DFT results

At the DFT (LDA) level, In<sub>2</sub>SeBr<sub>4</sub> [I4/mmm, No. 139] shows a highest zone-centre vibration of the computed cell of 176.8 cm⁻¹.

At the r2SCAN+D3(BJ) level, B-type scandium sesquioxide [C2/m, No. 12] shows a mean electronic relative permittivity of 4.629 and a long-wavelength refractive index (mean over directions) of 2.151. In the lab, Sc2O3 (Ia-3) shows an electronic permittivity of 3.96 (square of refractive index). In the lab, Sc2O3 (phase not stated) shows a refractive index of 1.994 (at 589 nm, only one index listed).

According to r2SCAN shifted to the HSE06 gap, Ca<sub>2</sub>Ge (dicalcium germanide) [Pnma, No. 62] has a calculated onset above band gap of 0.42 eV, an onset of direct absorption at 10 per μm of 1.75 eV, a direct absorption at 589 nm of 47 per μm and an efficiency of an ideal solar cell 0.5 μm thick by direct absorption of 17.5 %.

According to r2SCAN+rVV10 with HSE06 band edges, I4/mmm K2MgH4(001) on Fm-3m RbF(100) has a valence offset (film less substrate) of 3.65 eV and a conduction offset (film less substrate) of 0.513 eV.

At the r2SCAN + SOC level, TaFeSi [P-62m] shows an orbital moments (spins along c, Ta) of -0.004 μB, an orbital moments (spins along c, Fe) of 0.098 μB, an orbital moments (spins along [120], Ta) of -0.002 μB and an orbital moments (spins along [120], Fe) of 0.094 μB.

According to DFT (r2SCAN), Mg3Rh4As [I4/mmm] has an absorption of a small sphere in water (400 to 700 nm) of 16 μm²/μm³ and an absorption of a small sphere in water (700 to 1350 nm) of 5.1 μm²/μm³.

According to DFT (r2SCAN), ScNiSb [P63/mmc] has a mean interband ε2 from 800 to 2500 nm of 24.

At the DFT (r2SCAN) level, Fe<sub>2</sub>CoPdN [P4/mmm, No. 123] shows a magnetisation of 1.61 T and a spin polarisation at Fermi level of -74 %.

According to r2SCAN with HSE06 band edges, C on N's site in GaAl3N4 [Pmn21] (site 2a at 0 0.17 0.39) has a unpaired electrons (charge +2) of 3, a unpaired electrons (charge +1) of 2, a unpaired electrons (charge 0) of 1 and a unpaired electrons (charge -1) of 0.00.

At the DFT (r2SCAN) level, Ce<sub>3</sub>NbO<sub>4</sub>S<sub>3</sub> [Pbam, No. 55] shows a field gradient Vzz (Nb) of 12.4 ×10²¹ V/m², a field gradient's asymmetry (Nb) of 0.20, a quadrupole coupling size (Nb) of 96.2 MHz and a highest NQR line (Nb) of 16.0 MHz.

At the r2SCAN+U level, Li2MnGe3O8 [R-3m] shows a mean Bader charge (Li) of 0.91 e, a mean Bader charge (Mn) of 1.53 e, a mean Bader charge (Ge) of 2.49 e and a mean Bader charge (O) of -1.35 e.

At the r2SCAN+rVV10 level, Ga<sub>2</sub>Nb<sub>3</sub>S<sub>6</sub> [R32, No. 155] shows a shear modulus of 28.7 GPa, a Young's modulus of 68.8 GPa, a Poisson ratio of 0.20, a density of 4.49 g/cm³, a hydrostatic bulk modulus of 25.6 GPa and a universal anisotropy index of 4.8.

According to r2SCAN+U, LiMnO(AsO<sub>4</sub>) [P-1, No. 2] has a field gradient Vzz (Li) of -0.181 ×10²¹ V/m², a field gradient's asymmetry (Li) of 0.72, a quadrupole coupling size (Li) of 0.175 MHz, a highest NQR line (Li) of 0.095 MHz, a field gradient Vzz (As) of -2.98 ×10²¹ V/m² and a field gradient's asymmetry (As) of 0.78.

At the DFT (r2SCAN) level, K<sub>2</sub>Co<sub>3</sub>Se<sub>4</sub> [Fmmm, No. 69] shows a Neel temperature of 170 K, a mean field temperature of 367 K, a Curie Weiss temperature of 365 K and a magnon bandwidth of 285 meV.

According to DFT (r2SCAN), RhZnGa [Pmmm, No. 47] has a reflectance (450 nm) of 32 %, a reflectance (550 nm) of 50 %, a reflectance (633 nm) of 61 % and a reflectance (650 nm) of 62 %.

At the DFT (r2SCAN) level, Pb<sub>Bi</sub> in BaCuBiTe<sub>3</sub> [P-1, No. 2] (1 in every 6 substituted) (remark: doubtful) shows a substitution energy of -0.46 eV.

According to DFT (r2SCAN), Nb<sub>3</sub>Ni<sub>3</sub>C [Fd-3m, No. 227] has a magnetisation of 0.16 T and a spin polarisation at Fermi level of 16 %.

According to DFT (r2SCAN), Pd<sub>2</sub>PtCu [Cmmm, No. 65] has a permittivity at 633 nm (ε1) of -16 and a permittivity at 633 nm (ε2) of 17.

According to r2SCAN+U, CaV3O7 [Pnma] has a density of 3.53 g/cm³ and an energy above competing phases of 1 meV/atom.

At the DFT (r2SCAN) level, CaTaAsO<sub>6</sub> [P-31c, No. 163] shows a bulk over shear modulus of 2.05, a longitudinal sound speed of 5.84 km/s, a transverse sound speed of 3.17 km/s, a mean sound speed of 3.54 km/s, a Debye temperature of 455 K and a minimum lattice thermal conductivity of 1.3 W/(m K).

According to DFT (r2SCAN), CaScF<sub>5</sub> [C2/c, No. 15] (remark: without LO-TO splitting) has a highest zone-center phonon frequency of 590 cm-1.

According to r2SCAN+rVV10, La<sub>6</sub>PtSe<sub>5</sub> [C2/m, No. 12] has a plasma frequency of 1.66 eV, a rms Fermi velocity of 2.67 ×10⁵ m/s, a resistivity times mean free path of 51.0 ×10⁻¹⁶ Ω m², a lowest plasma frequency of 1.54 eV, a highest plasma frequency of 1.78 eV and a resistivity times mean free path along best axis of 44.1 ×10⁻¹⁶ Ω m².

According to r2SCAN+U, NaSrVF<sub>6</sub> [P312, No. 149] has a quadrupole coupling size (Sr) of 8.61 MHz, a highest NQR line (Sr) of 1.44 MHz, a field gradient Vzz (V) of 8.72 ×10²¹ V/m², a field gradient's asymmetry (V) of 0.00, a quadrupole coupling size (V) of 11.0 MHz and a highest NQR line (V) of 2.35 MHz.

At the r2SCAN+rVV10 level, TiGe2O6 [P42/mnm] shows a formation energy of -2.36 eV/atom.